First-principles data

Formula, Symmetry, System, Functional, Result
La₂AuSi, P2₁/m, -, r2SCAN, density of states at the Fermi level with spin-orbit coupling 1.07 per eV per atom
AcPbGe, Cmcm, (131) surface, r2SCAN, vacuum work function 3.23 eV